Computed values

Crystal & Space group & Method & Remark & Formation energy referenced to the Pm-3m phases of Mn4N and Fe4N [meV/atom] \\
\hline
Fe3Mn5N2 & I4/mmm & LDA & doubtful: it includes the strain energy of another functional's geometry & -72.93 \\